Computed values

## TaPd2Te3 bilayer
r2SCAN+rVV10 results
out-of-plane interlayer stiffness: 60.7 GPa/nm
interlayer shear stiffness: 19.5 GPa/nm
gap between the layers' outermost nuclei: 2.960 Å